Crystal & Space group & Theory & Result \\
\hline
Y$_{6}$CuSe$_{5}$ & C2/m & DFT (r2SCAN) & wavelength (dip in reflectance) 390 nm; reflectance (dip in reflectance) 18 % \\
IrSbS$_{4}$ & C2/m & HSE06 + spin-orbit coupling & undoped conductivity over relaxation time (900 K) 0.00023 ×10¹⁸ per Ω m s \\
InSb$_{0.875}$P$_{0.125}$/In$_{0.4375}$Al$_{0.5625}$As$_{0.125}$Sb$_{0.875}$ heterojunction, coherently strained to (001)-oriented InP$_{0.25}$Sb$_{0.75}$ & - & HSE06 + spin-orbit coupling & electron barrier from the first layer into the second 0.554 eV; computed second layer's gap 0.872 eV \\
CeRh3B & Pm-3m & DFT (r2SCAN) & electrons per atom (filled shells, Ce 5d) 2.3; band centre from the Fermi level (filled shells, Ce 5d) -3.17 eV; electrons per atom (filled shells, Ce 4f) 1.1; band centre from the Fermi level (filled shells, Ce 4f) -1.56 eV; electrons per atom (filled shells, Rh 4d) 8.2; band centre from the Fermi level (filled shells, Rh 4d) -2.88 eV \\